Computed values

1. Si3As4 [P-43m]: r2SCAN elastic constant (C11) 111 GPa, elastic constant (C12) 43.4 GPa, elastic constant (C44) 57.7 GPa
2. SrNiIO6 [C2]: r2SCAN elastic constant (C44) 42.4 GPa, elastic constant (C55) 45.4 GPa, elastic constant (C66) 53.3 GPa, elastic constant (C15) 16.2 GPa, elastic constant (C25) -20.6 GPa, elastic constant (C35) -0.6 GPa
3. Ca2InIrO6 [P2_1/c]: r2SCAN elastic constant (C11) 229 GPa, elastic constant (C12) 130 GPa, elastic constant (C13) 110 GPa, elastic constant (C22) 272 GPa, elastic constant (C23) 115 GPa, elastic constant (C33) 253 GPa
4. Zr5TiIr6 [C2/m]: r2SCAN elastic constant (C44) 105 GPa, elastic constant (C55) 56.2 GPa, elastic constant (C66) 100 GPa, elastic constant (C15) 14.0 GPa, elastic constant (C25) -8.7 GPa, elastic constant (C35) -0.5 GPa
5. Zr2Ta3Si4 [P2_1/c]: r2SCAN elastic constant (C44) 117 GPa, elastic constant (C55) 114 GPa, elastic constant (C66) 144 GPa, elastic constant (C15) 3.6 GPa, elastic constant (C25) 1.1 GPa, elastic constant (C35) 0.5 GPa
6. Sr16Ti12O39 [P1]: r2SCAN+U elastic constant (C45) 0.0 GPa, elastic constant (C46) 0.0 GPa, elastic constant (C56) 0.0 GPa
7. EuZrS3 [Pnma]: r2SCAN elastic constant (C11) 154 GPa, elastic constant (C12) 41.8 GPa, elastic constant (C13) 62.2 GPa, elastic constant (C22) 146 GPa, elastic constant (C23) 38.9 GPa, elastic constant (C33) 99.5 GPa
8. Heusler Rh2MnSn [Fm-3m]: r2SCAN elastic constant (C11) 234 GPa, elastic constant (C12) 163 GPa, elastic constant (C44) 108 GPa
9. SrAsS3 [P1]: r2SCAN+rVV10 elastic constant (C24) -6.5 GPa, elastic constant (C25) -2.6 GPa, elastic constant (C26) 0.8 GPa, elastic constant (C34) -4.0 GPa, elastic constant (C35) -3.0 GPa, elastic constant (C36) -5.6 GPa
10. YMgCu2Ga2 [P-3m1]: r2SCAN elastic constant (C11) 182 GPa, elastic constant (C12) 68.2 GPa, elastic constant (C13) 47.1 GPa, elastic constant (C33) 128 GPa, elastic constant (C44) 48.3 GPa, elastic constant (C14) 9.1 GPa
11. BaMnSi2S6 [C2/c]: r2SCAN elastic constant (C46) -0.5 GPa
12. Na4MoO2N2 [P-1]: r2SCAN elastic constant (C45) 1.8 GPa, elastic constant (C46) -1.1 GPa, elastic constant (C56) -1.0 GPa
13. Bi2MnF12 [P1]: r2SCAN+U elastic constant (C45) 5.6 GPa, elastic constant (C46) -0.1 GPa, elastic constant (C56) 11.6 GPa
14. SrLaFeRuO6 [Pc]: r2SCAN+U elastic constant (C44) 81.3 GPa, elastic constant (C55) 73.4 GPa, elastic constant (C66) 83.0 GPa, elastic constant (C15) -13.2 GPa, elastic constant (C25) 2.4 GPa, elastic constant (C35) 5.2 GPa
15. MnOF2 [P2_1/c]: r2SCAN+U elastic constant (C46) -7.4 GPa
16. Ca3Pt4Ga2 [C2/m]: r2SCAN elastic constant (C46) 8.2 GPa